Simulation summary

Q: What does r2SCAN give for rhombohedral Rh6MgCu7O14 (space group R-3)?
A: The net magnetic moment is 0.00 μB/formula unit.